r2SCAN meta-GGA predicts that Al3W3Nb2TaTi3 [Imm2, orthorhombic] (+2% biaxial strain in the (001) plane, other dimensions held) (remark: without LO-TO splitting) has a top zone-centre optical mode of 326 cm^-1.